DFT results

* SiCO4 [C2221]: DFT (PBEsol) cell volume 244.7 Å³, number of atoms in the cell 24, volume per atom 10.20 Å³
* hexagonal intermetallic Y$_3$Zr [P$\bar{6}$m2]: r2SCAN meta-GGA cell volume (Z = 1) 122.2 Å³
* tetragonal TiVN (titanium vanadium nitride) [P4/nmm]: DFT (PBEsol) cell volume 64.75 Å³, number of formula units Z 2, volume per atom 10.79 Å³
* tetragonal Al$_3$AsSb$_2$ [I$\bar{4}$m2]: DFT (PBEsol) cell volume 325.1 Å³, number of formula units Z 2
* Hf2N2O [P2]: SevenNet-l3i5+D3(BJ) (machine-learned potential) cell volume (Z = 4) 248.4 Å³
* monoclinic Cd$_4$Zn$_6$SeS$_3$Te$_6$ [Cm]: Stillinger-Weber (force field) cell volume 1083 Å³, number of formula units Z 2
* InAl2N3 [Pmn21]: HSE06 hybrid DFT cell volume (Z = 2) 142.5 Å³, volume per atom 11.88 Å³
* cubic Pb$_2$SeTe [Fd$\bar{3}$m]: GFN1-xTB (tight binding) cell volume 1788 Å³, number of atoms in the cell 64, volume per atom 27.93 Å³
* orthorhombic Y$_3$ZrN$_4$ (yttrium zirconium nitride) [Cmmm]: r2SCAN meta-GGA cell volume 221.3 Å³, number of formula units Z 2
* rhombohedral In$_3$Al$_2$P$_4$Bi [R3m]: PET-MAD-S 1.6 (machine-learned potential) cell volume (hexagonal axes) 773.8 Å³, number of atoms in the cell 30
* 2H-WSe$_2$: optB88-vdW cell volume (6 atoms) 129.0 Å³
* trigonal MoVS$_2$Se$_2$ [P3m1]: PBE+D3(BJ) cell volume (Z = 1) 108.6 Å³
* triclinic Tl$_3$MnBr$_6$ (thallium manganese bromide) [P$\bar{1}$]: r²SCAN+U+rVV10 cell volume 1255 Å³, number of formula units Z 4, volume per atom 31.37 Å³
* CrB-type YGe [Cmcm]: r2SCAN meta-GGA cell volume 181.8 Å³, number of atoms in the cell 8
* tetragonal Cs$_2$TlTaSe$_4$ (cesium thallium tantalum selenide) [I$\bar{4}$2m]: B3PW91 cell volume (16 atoms) 628.6 Å³
* tetragonal intermetallic Ti$_4$Pd$_4$Zn [I4/mmm]: PET-OMat-S (machine-learned potential) cell volume (Z = 2) 280.7 Å³, volume per atom 15.59 Å³
* monoclinic K$_2$TaNbO$_6$ (potassium tantalum niobium oxide) [Pm]: MACE-MPA-0 (machine-learned potential) cell volume 133.9 Å³, number of formula units Z 1, volume per atom 13.39 Å³
* rhombohedral RbSbTe$_2$ [R3m]: OFR2 cell volume (hexagonal axes, Z = 3) 437.1 Å³
* Pb₂AcNaSe₄ [I4/mmm]: DFT (PBEsol) cell volume 460.9 Å³, number of formula units Z 2
* trigonal CuAlP$_2$S$_6$ [P$\bar{3}$1c]: r²SCAN+rVV10 cell volume 382.0 Å³, number of atoms in the cell 20
* In2AlBO6 [R32]: MACE-MPA-0 (machine-learned potential) cell volume (hexagonal axes, Z = 3) 351.1 Å³
* monoclinic intermetallic AuZn$_2$Bi [P2$_1$/m]: r²SCAN+rVV10 cell volume (80 atoms) 1611 Å³
* cubic intermetallic Ho$_5$Tm$_3$Os$_2$Al$_2$ [F$\bar{4}$3m]: r2SCAN meta-GGA cell volume 2364 Å³, number of atoms in the cell 96
* orthorhombic Cu$_2$ZnI$_2$Cl$_2$ [Cmm2]: DFT (PBEsol) cell volume (14 atoms) 355.2 Å³